Simulation summary

C3Hf2Ti in No. 71 by PET-OMAD-S (machine-learned potential) → wavenumber of the lowest-lying optical phonon at the Brillouin zone centre (negative if imaginary) 148.8 cm-1, average linear CTE at room temperature 6.433 ×10⁻⁶ K⁻¹, Grüneisen constant γ at room temperature 1.648, isobaric heat capacity at room temperature 113.40 J/(mol K), standard entropy at 298.15 K 112.32 J/(mol K)